First-principles data

Compound; Symmetry; Case; Method; Remark; Result
amorphous Si2N2O; -; As on Si's site, mean over sites; r²SCAN; "the same calculation in HSE06 failed its lab check in oxides; a learned potential made the glass"; "donor level (+/0) above E_v 0.82 eV; acceptor level (0/-) above E_v 0.85 eV; transition level (+/-) above E_v 0.83 eV"
calcium iron zinc phosphide (CaFeZnP); P4/nmm, no. 129; -; r²SCAN; -; largest sphere-integrated spin magnetisation 2.29 Bohr magnetons
Sr2Ca2Ga3; C2/m; -; r²SCAN; -; heat of formation -0.39 eV per atom
α-SrTa2O6; -; -; G0W0@r2SCAN, with spin-orbit coupling where it matters, averaged at 300 K, over all directions; -; average electron effective mass m_e* from G0W0 1.10 m₀
YPd4Ga2Al; R-3m; -; r²SCAN; -; heat of formation -0.81 eV per atom
silver zinc zirconium fluoride (Ag2ZnZr2F14); C2/m, no. 12; -; r²SCAN; -; "zz component of the Ag electric-field-gradient tensor in its principal axis system -16.6 ×10²¹ V/m²; EFG asymmetry parameter η at the Ag site 0.48; zz component of the Zn electric-field-gradient tensor in its principal axis system -1.58 ×10²¹ V/m²; EFG asymmetry parameter η at the Zn site 0.78; abs(C_Q) for Zn 4.66 MHz; frequency of the uppermost Zn NQR line 1.28 MHz"
YMgNi2In4 intermetallic; Amm2, no. 38; -; r²SCAN; -; V/N 19.9 Å3/atom
francium silver fluoride (FrAgF5); C2/m, no. 12; -1% biaxial strain in the (010) plane; r²SCAN; -; "longest center-to-vertex distance in the F coordination polyhedron 2.115 Å; strain perpendicular to the (010) plane 0.305 %"
V3Mo2Cr2 intermetallic; C2/m, no. 12; -; r²SCAN; -; "zz component of the Mo electric-field-gradient tensor in its principal axis system -1.80 ×10²¹ V/m²; EFG asymmetry parameter η at the Mo site 0.01; abs(C_Q) for Mo 0.956 MHz; frequency of the uppermost Mo NQR line 0.287 MHz; zz component of the Cr electric-field-gradient tensor in its principal axis system 0.48 ×10²¹ V/m²; EFG asymmetry parameter η at the Cr site 0.48"
LiBTiO4; I-4, no. 82; -; PET-OMat-S (machine-learned potential); -; "lowest q = 0 optical phonon frequency ν_opt (minus sign if imaginary) 205.9 cm^-1; orientation-averaged phonon thermal conductivity at 300 K 5.600 W/m·K; 300 K lattice thermal conductivity (LTC) transverse to the c axis 5.698 W/m·K; c-axis phonon thermal conductivity κ_ph at T = 300 K 5.402 W/m·K; directionally averaged lattice thermal conductivity at 300 K without isotope scattering 5.657 W/m·K"
ordered Hf0.75Zr0.25; P63/mmc, no. 194; -; r²SCAN; -; "density of states at the Fermi level with spin-orbit coupling 0.66 per eV per atom; atomization energy per atom with SOC 5.91 eV per atom"
europium indium oxide (Eu3InO6); Cmc21, no. 36; -; r²SCAN; -; "energy above the hull (EAH) 51 meV atom⁻¹; cohesive energy of the solid 5.37 eV per atom; volumetric mass density 7.56 g/cc"